Simulation summary

| Formula | Space group | System | Functional | Result |
|---|---|---|---|---|
| orthorhombic NaNb<sub>3</sub>O<sub>8</sub> | Pmmn | Zr<sub>Nb</sub> (4-fold site), 1-in-12 replacement | HSE | cell length a 3.788 Å; cell length b 8.746 Å; length of lattice vector c 10.40 Å; average bond length at the dopant site (4 nearest neighbors) 1.999 Å; lattice volume change on a per-atom basis 0.679 % |
| rhombohedral Cd<sub>5</sub>Zn<sub>2</sub>S<sub>6</sub>Se | R3m | - | HSE | cell length a 4.093 Å; length of lattice vector c 70.48 Å |
| cubic ZrCoNiZn | F-43m | - | GGA-PBEsol | cell length a 5.985 Å |
| hexagonal KZnSb | P-6m2 | - | HSE | cell length a 4.536 Å; length of lattice vector c 5.418 Å; theoretical density 3.892 g/cm3; mean NN distance 3.002 Å; min. internuclear distance 2.619 Å |